* strontium bismuth oxide (Sr2Bi2O7) (space group #74), (010) plane strained biaxially by -1%: MACE-MPA-0 (machine-learned potential) cell volume per atom 15.6 Å3/atom